DFT results

Within LDA, TlSe-type TlInTe2 in I4/mcm is found to have a unit cell volume of 482.3 Å³ and a number of formula units Z of 4.
CdHg4SeTe4 in P1 was studied in Stillinger-Weber (force field), where its unit cell volume (10 atoms) equals 325.3 Å³.
Mo3Cr3Si2 in R32 was studied in PBEsol, where its unit cell volume (hexagonal axes, 24 atoms) equals 308.3 Å³ and its volume per atom equals 12.85 Å³.
Within MACE-MPA-0 (machine-learned potential), CSi3 in R-3m is found to have a unit cell volume (hexagonal axes, 24 atoms) of 352.2 Å³.